Computed values

* KLaPdO3 in #12, positive charge carriers (holes): r2SCAN + SOC (remark: The undoped crystal's own electrons and holes change the coefficient by 10 μV/K or more up to 10¹⁹ per cm³ at 600 K and up to 10²⁰ at 900 K, and the second set's often at heavier doping and lower temperature too. Those values, of which some even have their sign reversed, hang on the gap, and on giving electrons and holes the same relaxation time. r2SCAN usually makes a gap too narrow. HSE06 gives these bands a gap of 2.19 eV) maximum PF/τ at 300 K 13 ×10¹⁰ W/(m K² s), maximum PF/τ at 600 K 26 ×10¹⁰ W/(m K² s), maximum PF/τ at 900 K 34 ×10¹⁰ W/(m K² s)
* half-Heusler LiMgAs, positive charge carriers (holes): HSE06 + SOC (S²σ/τ)_max at T = 300 K subject to abs(S) ≥ 100 μV/K 10 ×10¹⁰ W/(m K² s)
* CuCoPtS4 in #74, positive charge carriers (holes): HSE06 + SOC (S²σ/τ)_max at T = 300 K subject to abs(S) ≥ 100 μV/K 11 ×10¹⁰ W/(m K² s)
* Zn3Ti2O7 in #36, positive charge carriers (holes): HSE06 + SOC maximum PF/τ at 300 K 14 ×10¹⁰ W/(m K² s), maximum PF/τ at 600 K 27 ×10¹⁰ W/(m K² s), maximum PF/τ at 900 K 32 ×10¹⁰ W/(m K² s)
* Sc2Te3 (scandium(III) telluride) in #11, positive charge carriers (holes): HSE06 + SOC maximum PF/τ at 300 K 4.8 ×10¹⁰ W/(m K² s), maximum PF/τ at 600 K 12 ×10¹⁰ W/(m K² s), maximum PF/τ at 900 K 21 ×10¹⁰ W/(m K² s)
* MgTeO3 (magnesium tellurite) in #62, positive charge carriers (holes): HSE06 + SOC maximum PF/τ at 300 K 13 ×10¹⁰ W/(m K² s), maximum PF/τ at 600 K 28 ×10¹⁰ W/(m K² s), maximum PF/τ at 900 K 37 ×10¹⁰ W/(m K² s)
* K2Zn(NH2)4 (potassium tetraamidozincate) in #2, positive charge carriers (holes): HSE06 + SOC maximum PF/τ at 300 K 9.0 ×10¹⁰ W/(m K² s), maximum PF/τ at 600 K 13 ×10¹⁰ W/(m K² s), maximum PF/τ at 900 K 14 ×10¹⁰ W/(m K² s)
* Na2MgGeO4 in #7, mobile electrons: HSE06 + SOC maximum PF/τ at 300 K 2.7 ×10¹⁰ W/(m K² s), maximum PF/τ at 600 K 7.5 ×10¹⁰ W/(m K² s), maximum PF/τ at 900 K 14 ×10¹⁰ W/(m K² s)
* BaCdAsF in #129, mobile electrons: HSE06 + SOC maximum PF/τ at 300 K 3.4 ×10¹⁰ W/(m K² s), maximum PF/τ at 600 K 12 ×10¹⁰ W/(m K² s), maximum PF/τ at 900 K 28 ×10¹⁰ W/(m K² s)
* SnNS in #14, mobile electrons: HSE06 + SOC maximum PF/τ at 300 K 17 ×10¹⁰ W/(m K² s), maximum PF/τ at 600 K 47 ×10¹⁰ W/(m K² s)
* ZrSe5 in #63, mobile electrons: HSE06 + SOC maximum PF/τ at 300 K 15 ×10¹⁰ W/(m K² s), maximum PF/τ at 600 K 43 ×10¹⁰ W/(m K² s), maximum PF/τ at 900 K 71 ×10¹⁰ W/(m K² s)
* LuBi2O4I in #123, mobile electrons: r2SCAN + SOC maximum PF/τ at 300 K 2.2 ×10¹⁰ W/(m K² s), maximum PF/τ at 600 K 5.7 ×10¹⁰ W/(m K² s), maximum PF/τ at 900 K 9.1 ×10¹⁰ W/(m K² s)
* KAs4O6I in #191, mobile electrons: HSE06 + SOC (S²σ/τ)_max at T = 300 K subject to abs(S) ≥ 100 μV/K 9.6 ×10¹⁰ W/(m K² s)
* Rb2Hg2PdCl8 in #12, mobile electrons: HSE06 + SOC maximum PF/τ at 300 K 14 ×10¹⁰ W/(m K² s), maximum PF/τ at 600 K 18 ×10¹⁰ W/(m K² s), maximum PF/τ at 900 K 20 ×10¹⁰ W/(m K² s)
* SrCuP in P63/mmc, holes: HSE06 + SOC maximum PF/τ at 300 K 5.5 ×10¹⁰ W/(m K² s), maximum PF/τ at 600 K 15 ×10¹⁰ W/(m K² s), maximum PF/τ at 900 K 27 ×10¹⁰ W/(m K² s)
* Sr3Al2As4 in #15, mobile electrons: r2SCAN + SOC (S²σ/τ)_max at T = 300 K subject to abs(S) ≥ 100 μV/K 9.0 ×10¹⁰ W/(m K² s)